Task: estimate the HSE06 result for Cs$_{2}$Zn$_{2}$(SO$_{4}$)$_{3}$ [P2$_{1}$3, cubic].
Answer: magnetic moment per formula unit 0.00 μB

Q: What does HISS give for Cs2RbMnO4 [Imm2]?
A: The magnetic moment per formula unit is 2.0 μB.

Task: estimate the r²SCAN+rVV10 result for NaCuO [I4/mmm, tetragonal].
Answer: magnetic moment per formula unit 0.00 μB

Task: estimate the optB86b-vdW result for Ca$_{3}$CoNb$_{2}$O$_{9}$ [P-3m1, trigonal] (remark: another spin order may be lower).
Answer: magnetic moment per formula unit 1.00 μB

Q: What does HSE06 give for GaAlN$_{2}$ [Pmc2$_{1}$, orthorhombic]?
A: The magnetic moment per formula unit is 0.00 μB.

Q: What does r²SCAN+rVV10 give for KCo$_{2}$TeO$_{6}$ [P6$_{3}$22, hexagonal]?
A: The magnetic moment per formula unit is 0.00 μB.

Task: estimate the PBE result for Cd$_{3}$TeO$_{6}$ [P2$_{1}$/c, monoclinic].
Answer: magnetic moment per formula unit 0.00 μB

Q: What does r²SCAN+rVV10 give for Tl4BaI6 [P4/mmm]?
A: The magnetic moment per formula unit is 0.00 μB.